Calculations on CoRh$_{6}$Ga$_{5}$ (Immm) with r2SCAN meta-GGA yield an E$_{hull}$ of 0.0 meV atom⁻¹, an E$_{coh}$ per atom of 4.94 eV per atom, a total DOS at the Fermi energy of 0.18 per eV per atom, an unrenormalised electronic heat capacity coefficient of 5.3 mJ/(mol K²) and a crystallographic density D$_{x}$ of 10.59 g/cm^3.
Calculations on FeIr$_{4}$Zn$_{2}$Ge (P4/mmm) with r2SCAN meta-GGA yield an E$_{hull}$ of 7 meV atom⁻¹, an E$_{coh}$ per atom of 5.26 eV per atom, a total DOS at the Fermi energy of 0.17 per eV per atom, an unrenormalised electronic heat capacity coefficient of 3.20 mJ/(mol K²), a crystallographic density D$_{x}$ of 15.72 g/cm^3 and a formation energy per atom including spin-orbit coupling of -0.234 eV per atom.
With r2SCAN meta-GGA, we obtain for Sc$_{2}$Mg$_{2}$Ni (I4/mmm) an E$_{hull}$ of 0.0 meV atom⁻¹, an E$_{coh}$ per atom of 3.45 eV per atom, a total DOS at the Fermi energy of 0.46 per eV per atom, an unrenormalised electronic heat capacity coefficient of 5.45 mJ/(mol K²) and a crystallographic density D$_{x}$ of 3.26 g/cm^3.
With r2SCAN meta-GGA, we obtain for Sr$_{3}$Pd$_{3}$Ga$_{8}$ (Immm) an E$_{hull}$ of 55 meV atom⁻¹, an E$_{coh}$ per atom of 3.50 eV per atom, a total DOS at the Fermi energy of 0.26 per eV per atom, an unrenormalised electronic heat capacity coefficient of 8.7 mJ/(mol K²) and a crystallographic density D$_{x}$ of 6.70 g/cm^3.
With r2SCAN+rVV10, we obtain for Ba$_{6}$As$_{2}$ON (P2$_{1}$/c) an E$_{hull}$ of 44 meV atom⁻¹, an E$_{coh}$ per atom of 4.12 eV per atom, a total DOS at the Fermi energy of 0.42 per eV per atom, an unrenormalised electronic heat capacity coefficient of 9.9 mJ/(mol K²) and a crystallographic density D$_{x}$ of 5.53 g/cm^3.
With r2SCAN meta-GGA, we obtain for La$_{2}$CeN$_{3}$ (C2/c) an E$_{hull}$ of 4 meV atom⁻¹, an E$_{coh}$ per atom of 5.95 eV per atom, a total DOS at the Fermi energy of 0.57 per eV per atom, an unrenormalised electronic heat capacity coefficient of 8.10 mJ/(mol K²) and a crystallographic density D$_{x}$ of 7.15 g/cm^3.
With r2SCAN+U+rVV10, we obtain for RbPbMn$_{2}$I$_{8}$ (P$\bar{3}$) an E$_{hull}$ of 106 meV atom⁻¹, a total DOS at the Fermi energy of 0.47 per eV per atom, an unrenormalised electronic heat capacity coefficient of 13.2 mJ/(mol K²), a crystallographic density D$_{x}$ of 4.71 g/cm^3 and a formation energy per atom including spin-orbit coupling of -0.777 eV per atom.
With r2SCAN meta-GGA, we obtain for Zr$_{5}$Co$_{6}$Zn (Immm) an E$_{hull}$ of 30 meV atom⁻¹, an E$_{coh}$ per atom of 5.13 eV per atom, a total DOS at the Fermi energy of 0.38 per eV per atom, an unrenormalised electronic heat capacity coefficient of 10.8 mJ/(mol K²) and a crystallographic density D$_{x}$ of 7.73 g/cm^3.
Calculations on Ba$_{2}$Rh$_{3}$InSn$_{4}$ (P$\bar{4}$m2) with r2SCAN meta-GGA yield an E$_{hull}$ of 96 meV atom⁻¹, an E$_{coh}$ per atom of 4.15 eV per atom, a total DOS at the Fermi energy of 0.68 per eV per atom, an unrenormalised electronic heat capacity coefficient of 16.1 mJ/(mol K²), a crystallographic density D$_{x}$ of 7.89 g/cm^3 and a formation energy per atom including spin-orbit coupling of -0.565 eV per atom.
With r2SCAN meta-GGA, we obtain for Zr$_{2}$V$_{3}$Ge$_{4}$ (P2$_{1}$/c) an E$_{hull}$ of 0.0 meV atom⁻¹, an E$_{coh}$ per atom of 5.22 eV per atom, a total DOS at the Fermi energy of 0.49 per eV per atom, an unrenormalised electronic heat capacity coefficient of 10.35 mJ/(mol K²) and a crystallographic density D$_{x}$ of 7.27 g/cm^3.
Calculations on Sc$_{3}$HfGa$_{4}$ (Pmma) with r2SCAN meta-GGA yield an E$_{hull}$ of 113 meV atom⁻¹, an E$_{coh}$ per atom of 4.28 eV per atom, a total DOS at the Fermi energy of 0.50 per eV per atom, an unrenormalised electronic heat capacity coefficient of 9.36 mJ/(mol K²), a crystallographic density D$_{x}$ of 6.67 g/cm^3 and a formation energy per atom including spin-orbit coupling of -0.551 eV per atom.
Calculations on TiV$_{2}$Ga$_{3}$ (Cmmm) with r2SCAN meta-GGA yield an E$_{hull}$ of 0.0 meV atom⁻¹, an E$_{coh}$ per atom of 4.15 eV per atom, a total DOS at the Fermi energy of 0.41 per eV per atom, an unrenormalised electronic heat capacity coefficient of 5.82 mJ/(mol K²) and a crystallographic density D$_{x}$ of 6.77 g/cm^3.